r2SCAN meta-GGA run on CaNiIn4 (space group Cmcm) finished: photon-energy span of the hyperbolic band = 0.00 eV, chroma √(a*² + b*²) = 2, L* colour parameter = 84, CIELAB red–green component = 1, CIE b* = 2, smallest eigenvalue of the plasma frequency tensor = 4.20 eV
r2SCAN meta-GGA run on orthorhombic In4PdSr (space group Cmcm) finished: photon-energy span of the hyperbolic band = 0.00 eV, chroma √(a*² + b*²) = 4, L* colour parameter = 87, CIELAB red–green component = 1, CIE b* = 4, smallest eigenvalue of the plasma frequency tensor = 4.23 eV
r2SCAN+rVV10 run on ZrSb (space group P213) finished: photon-energy span of the hyperbolic band = 0.00 eV, chroma √(a*² + b*²) = 3, L* colour parameter = 74, CIELAB red–green component = -1, CIE b* = 3, smallest eigenvalue of the plasma frequency tensor = 3.84 eV
r2SCAN meta-GGA run on hexagonal Al2Y (space group P63/mmc) finished: photon-energy span of the hyperbolic band = 0.00 eV, chroma √(a*² + b*²) = 1, L* colour parameter = 80, CIELAB red–green component = 1, CIE b* = 0.00, smallest eigenvalue of the plasma frequency tensor = 3.74 eV